DFT results

When the double perovskite Ba<sub>2</sub>MoNiO<sub>6</sub>(110) surface (top layer 2 O, then Ba<sub>2</sub>NiMoO<sub>2</sub>, from the bulk band edges) is calculated with r2SCAN+U, the surface ionisation energy is 6.30 eV.
We ran HSE06 on the (10-10) surface of La6MnSn2S14 (P3) (ending in S over S, La, SnS, S, La and S, from the bulk band edges) and found that its surface ionisation energy is 6.03 eV.
When the niocalite Ca<sub>7</sub>FNbO<sub>17</sub>Si<sub>4</sub>(11-1) surface (top layer a half-occupied layer of O, then Ca, from the bulk band edges) is calculated with r2SCAN, the surface ionisation energy is 6.27 eV.
We ran r2SCAN+rVV10 on the Cl<sub>4</sub>Cs<sub>2</sub>Mg(101) surface (Pnma, no. 62) (top layer a half-occupied layer of Cl, then a half-occupied layer of Cl and CsMg, from the bulk band edges) and found that its surface ionisation energy is 7.58 eV.
When the CdCuF<sub>4</sub>(101) surface (I4/mcm, no. 140) (top layer F, then Cd, from the bulk band edges) is calculated with HSE06, the surface ionisation energy is 8.84 eV.
We ran r2SCAN on the (21-31) surface of Li<sub>2</sub>MoO<sub>4</sub> (lithium molybdate) (R-3, no. 148) and found that its surface ionisation energy is 7.26 eV.
When the (100) surface of MgTe (P42/mnm) (ending in Mg over Te, from the bulk band edges) is calculated with r2SCAN+rVV10, the surface ionisation energy is 6.40 eV.
When the Ag<sub>2</sub>AsCuS<sub>4</sub>(001) surface (I-4, no. 82) (top layer Ag (out of AgCu), then 2 S, from the bulk band edges) is calculated with HSE06, the surface ionisation energy is 5.52 eV.
We ran HSE06 on the (112) surface of BaSr2GaO4F (I4/mcm) (ending in half a plane of Ba2Sr2O2 over 2 O, from the bulk band edges) and found that its surface ionisation energy is 3.95 eV.
We ran r2SCAN+rVV10 on the CdHgSe<sub>2</sub>(101) surface (I-42d, no. 122) (top layer a half-occupied layer of Se, then Hg, Se and Cd, from the bulk band edges) and found that its surface ionisation energy is 5.93 eV.
We ran LDA on the BaCs<sub>2</sub>I<sub>4</sub>(001) surface (C2/m, no. 12) (9.3 Å thin film) and found that its surface ionisation energy is 5.57 eV.
When the Na<sub>2</sub>S<sub>4</sub>SiZn(100) surface (I-4, no. 82) is calculated with r2SCAN, the surface ionisation energy is 6.28 eV.
We ran r2SCAN+SOC on the CsLi<sub>2</sub>Sb(100) surface (Pmmn, no. 59) (19.1 Å thin film) and found that its surface ionisation energy is 3.42 eV.
When the (010) surface of monticellite (calcium magnesium orthosilicate) (top layer a half-occupied layer of Mg, then O, from the bulk band edges) is calculated with HSE06, the surface ionisation energy is 6.53 eV.
When the (110) surface of Cu2CdSiSe4 (Pmn21) (ending in CdSe over CuSe, from the bulk band edges) is calculated with r2SCAN, the surface ionisation energy is 4.80 eV.
We ran r2SCAN on the (01-11) surface of Sr2SF2 (P-3m1) and found that its surface ionisation energy is 4.79 eV.